Formula; Space group; Method; Remark; Result
Co2RuSi6; P-3m1; DFT (PBEsol); -; conventional cell volume (Z = 1) 119.0 Å³
BiGaO6Te; P312; SevenNet-l3i5 (machine-learned potential); -; "unit cell volume 119.5 Å³; number of atoms in the cell 9"
GaGeRbSe3; Cmcm; r2SCAN+rVV10; -; unit cell volume (Z = 4) 655.7 Å³
CrNbO4; C2/m; r2SCAN+U; -; unit-cell volume (24 atoms) 300.2 Å³
ordered In0.75Ga0.25As; Pm-3m; MACE-MPA-0 (machine-learned potential); -; "unit cell volume 179.6 Å³; number of atoms in the cell 8; volume per atom 22.45 Å³"
GaInIr2S6; Fdd2; r2SCAN meta-GGA; -; "unit cell volume 1538 Å³; number of formula units Z 8"
TlGaTe2; R-3m; DFT (PBE); -; volume of the conventional unit cell (hexagonal axes, Z = 3) 360.4 Å³
C3NTi4; R-3m; DFT-LDA; -; "unit cell volume (hexagonal axes, 24 atoms) 228.5 Å³; volume per atom 9.520 Å³"
CsNiC2N2Br; I4/mmm; DFT (PBEsol); -; cell volume V (Z = 4) 558.8 Å³
CrN; P63/mmc; r2SCAN meta-GGA; -; "conventional cell volume 64.23 Å³; number of atoms in the cell 8"
B5N6Sb; R32; PBE+D3(BJ); -; unit cell volume (hexagonal axes, 36 atoms) 375.6 Å³
ClLaS; P21/c; DFT (PBE); -; "unit-cell volume 350.0 Å³; number of formula units Z 4; volume per atom 29.17 Å³"
YMoPt2; Amm2; SevenNet-0 (machine-learned potential); doubtful: it relaxed to a cell whose proportions differ from the given one's by over 8%; "cell volume V (8 atoms) 149.9 Å³; volume per atom 18.74 Å³"
BiF6HgLi; P3; DFT (PBEsol); -; "volume of the conventional unit cell 110.0 Å³; number of atoms in the cell 9"
Ti5Cr; P4/mmm; r2SCAN meta-GGA; -; "unit cell volume 97.18 Å³; number of atoms in the cell 6; volume per atom 16.20 Å³"
CaGaLiN2; P21/c; r2SCAN meta-GGA; -; "volume of the unit cell (Z = 4) 234.2 Å³; volume per atom 11.71 Å³"
AlMgO5P; P21/c; DFT (PBEsol); -; "unit cell volume 399.9 Å³; number of atoms in the cell 32"
AgSbAsO6; C2/c; r2SCAN meta-GGA; -; "cell volume V 430.6 Å³; number of formula units Z 4; volume per atom 11.96 Å³"
AgAlLaY; F-43m; MS1; -; "cell volume 419.5 Å³; number of formula units Z 4"
As2Li2Zr; P-3m1; r2SCAN meta-GGA; -; "volume of the conventional unit cell (5 atoms) 93.25 Å³; volume per atom 18.65 Å³"
CsNa2S4Sb; I-42m; r2SCAN+SOC; -; conventional cell volume (Z = 2) 481.5 Å³
KNi2Sb2; C2/m; r2SCAN meta-GGA; -; "unit-cell volume (Z = 2) 237.8 Å³; volume per atom 23.78 Å³"
InGa6As3Sb4; R3m; r2SCAN meta-GGA; -; "cell volume (hexagonal axes) 1140 Å³; number of formula units Z 3; volume per atom 27.13 Å³"
Sn2Ge2S3Se; Cm; r2SCAN meta-GGA; doubtful: it relaxed to a cell whose proportions differ from the given one's by over 8%; "cell volume V 388.9 Å³; number of formula units Z 2; volume per atom 24.31 Å³"